Simulation summary

At the DFT (r2SCAN) level, BHf$_4$N$_2$ (Cmcm) shows a C44 of 114 GPa, a C55 of 130 GPa and a C66 of 167 GPa. According to r2SCAN+U, CaNiO$_8$Pt$_3$ (R$\bar{3}$m) (at 300 K) has a 50% quantile of the κ$_L$-weighted phonon frequency distribution of 69 cm-1 and a 90% quantile of the κ$_L$-weighted phonon frequency distribution of 146 cm-1. At the DFT (r2SCAN) level, AgIn$_3$Zr$_5$ (P6$_3$/mcm) shows a ρλ along the worst axis of 31.6 ×10⁻¹⁶ Ω m². At the DFT (r2SCAN) level, the Mössbauer hyperfine parameters of 193Ir in AlCu$_2$IrSc$_4$ (R$\bar{3}$m) shows an Ir isomer shift relative to Ir metal of 2.50 mm/s. According to hybrid DFT (HSE06), C7H9Cl4Hg2NO (P-1) has a calculated smallest direct band-gap energy E$_g$,dir of 4.20 eV, a calculated E$_g$^SOC of 4.12 eV and a calculated lowest direct bandgap including spin-orbit interaction of 4.20 eV. According to DFT (r2SCAN), Cu$_2$IrZn (I$\bar{4}$m2) has a ρλ along the worst axis of 10.0 ×10⁻¹⁶ Ω m². At the DFT (r2SCAN) level, hcp Fe shows an iron site moment of 2.87 μB. Measurements on Fe (fcc, Fm-3m) find an ordered moment of 0.7 μB (for Fe, metastable fcc phase). According to DFT (r2SCAN), CuMg(SO4)2 (P21/c, #14) has an average phonon frequency of the Cu atoms of 194 cm-1, an average phonon frequency of the Mg atoms of 312 cm-1, an average phonon frequency of the S atoms of 693 cm-1 and an average phonon frequency of the O atoms of 529 cm-1. According to OFR2, Ni2TaAl3 (Cmmm) (on the lattice of Ti2TaAl3) has a DOS near E$_F$ (about ±0.2 eV) of 0.617 states/eV per atom. At the DFT (r2SCAN) level, Zr3Ni2In3 (P-62m) shows an average partial charge on zirconium by Bader partitioning of 1.42 e, an average partial charge on nickel by Bader partitioning of -1.29 e and an average partial charge on indium by Bader partitioning of -0.56 e. According to DFT (r2SCAN), Ag$_6$Mg$_6$Sr (Immm) has a 4d orbital population per Ag atom (occupied states) of 9.9 and a DOS-weighted average of E − E$_F$ over occupied Ag 4d states of -5.13 eV. According to r2SCAN+rVV10, amorphous 66.7Ta$_2$O$_5$–33.3TiO$_2$ (mol%) (remark: a learned potential made the glass) has a material density of 6.83 g cm⁻³. According to r2SCAN+rVV10, CsPuP2S7 (P21/c) has an E$_f$ of -1.03 eV per atom. At the DFT (r2SCAN) level, CGa$_4$N$_3$Ti$_8$ (P$\bar{3}$m1) shows an average QTAIM atomic volume of Ti of 9.7 Å³, an average QTAIM atomic volume of Ga of 21.1 Å³, an average QTAIM atomic volume of C of 12.6 Å³ and an average QTAIM atomic volume of N of 11.5 Å³. At the DFT (r2SCAN) level, TiCoPd (C2/m) shows an E$_f$ of -0.42 eV per atom. According to r2SCAN + spin-orbit coupling, mobile holes (h⁺) in MgSe$_4$Zn$_3$ (P$\bar{4}$3m) has a S (600 K, doping 1e+18 cm⁻³) of 629 uV/K, a S (600 K, doping 1e+19 cm⁻³) of 432 uV/K, a S (600 K, doping 1e+20 cm⁻³) of 242 uV/K and a S (600 K, doping 1e+21 cm⁻³) of 102 uV/K.